Simulation summary

Fe2MnAl (P4/mmm) by r²SCAN → cell volume per atom 12.8 Å3/atom
LiCuBe6Al (R3m) by r²SCAN → cell volume per atom 9.6 Å3/atom
SrIr4Sn6 (I-42m) by r²SCAN → cell volume per atom 21.8 Å3/atom
CsRb2Cl3 (Immm) by r²SCAN+rVV10 → cell volume per atom 37.2 Å3/atom
IrNiCu (P3m1) by r²SCAN → cell volume per atom 12.4 Å3/atom
Ba2Au6SiGe (P4mm) by r²SCAN → cell volume per atom 23.2 Å3/atom
Ag5SbS6 (C2/m) by r²SCAN → cell volume per atom 19.4 Å3/atom
Ca4Ir6O19 (I23) by r²SCAN → cell volume per atom 12.9 Å3/atom
Be2Sn2P3As (C2), -2.4% biaxial strain in the (001) plane by SevenNet-0+D3(BJ) (machine-learned potential) → cell volume per atom 19.5 Å3/atom
GaNpO4(OH)2 (P-1) by r²SCAN → cell volume per atom 10.6 Å3/atom
AuIn3As2Te2 (P-4m2), at 2 GPa by GGA-PBEsol → cell volume per atom 29.2 Å3/atom
La3Fe2N6 (I4/mmm) by r²SCAN → cell volume per atom 13.4 Å3/atom
PdTe2Br6 (P-1) by r²SCAN+D3(BJ) → cell volume per atom 33.3 Å3/atom
Sr2ZnSn2OS6 (P-421m) by B3LYP → cell volume per atom 26.2 Å3/atom
La2AgNi3As4 (P-4m2) by MACE-MPA-0 (machine-learned potential) → cell volume per atom 18.4 Å3/atom
Na3LiFeH6 (R-3m) by r²SCAN → cell volume per atom 11.6 Å3/atom